First-principles data

ScIrCl6 (C2)
functional: r2SCAN+rVV10
distance to the convex hull: 18 meV atom⁻¹
atomisation energy per atom: 4.08 eV atom⁻¹
theoretical density: 4.01 g/cc
SOC-corrected formation energy: -1.628 eV atom⁻¹

CuThPO (P4/nmm, no. 129)
functional: DFT (r2SCAN)
V/N: 15.7 Å³/atom

Mn4N (Pm-3m), +1.6% uniaxial strain along [111]
functional: mTASK
D(E) averaged from about 0.2 eV below to about 0.2 eV above E_F: 0.704 states/eV per atom
spin polarisation in the vicinity of the Fermi level: -0.29 %
highest spin magnetic moment among all atomic sites: 3.864 Bohr magnetons
measured: unstrained Mn4N (Pm-3m): ordered moment 3.9 μB (for Mn, corner Mn site)

Ce2LaRb3Te6 (C2/m, no. 12)
functional: hybrid DFT (HSE06)
calculated bandgap energy: 2.26 eV

γ-InSe (R3m)
functional: r2SCAN+SOC
remark: The undoped crystal's own electrons and holes change the coefficient by 10 μV/K or more up to 10¹⁸ per cm³ at 900 K, and the second set's often at heavier doping and lower temperature too. Those values hang on the gap, and on giving electrons and holes the same relaxation time. r2SCAN usually makes a gap too narrow. HSE06 gives these bands a gap of 1.13 eV
a-axis electrical conductivity per relaxation time σ/τ of the undoped material at 600 K: 0.00082 ×10¹⁸ per Ω m s
a-axis electrical conductivity per relaxation time σ/τ of the undoped material at 900 K: 0.021 ×10¹⁸ per Ω m s
undoped conductivity σ along lattice vector c divided by scattering time τ at 600 K: 0.0019 ×10¹⁸ per Ω m s
undoped conductivity σ along lattice vector c divided by scattering time τ at 900 K: 0.044 ×10¹⁸ per Ω m s

YRbP4O12 (C2/c, no. 15)
functional: hybrid DFT (HSE06)
calculated bandgap energy: 7.62 eV

In2AuCuS4 (Fmm2, no. 42)
functional: DFT (r2SCAN)
ω_LO,max: 352 cm⁻¹

PbRb2O3 (Pnma, no. 62), H_i, growth conditions giving the lowest defect formation energy
functional: r2SCAN with HSE06 band edges
defect formation energy at the valence band maximum (q = +1): -1.31 eV

Ga2In6PtO8 (Fm-3m, no. 225)
functional: DFT (r2SCAN)
dE_g/dP: 22.9 meV/GPa
calculated band gap volume deformation potential: -3.30 eV
calculated logarithmic volume derivative of the minimum direct bandgap: -3.16 eV
bulk modulus: 144 GPa

TiHfSe2Te2 (P3m1, no. 156)
functional: HSE06+D3(BJ)
elastic stiffness constant C33: 64.54 GPa
elastic stiffness constant C44: 24.19 GPa
isotropic Poisson ratio (VRH): 0.191

KNbTe2 (P63/mmc)
functional: r2SCANh
magnetic moment per atom: 0.00 μB per atom

ZrLaAs2 (R-3m, no. 166)
functional: DFT (r2SCAN)
reflectivity at 450 nm: 36 %
reflectivity at 550 nm: 39 %
reflectivity at 633 nm: 35 %
reflectivity at 650 nm: 35 %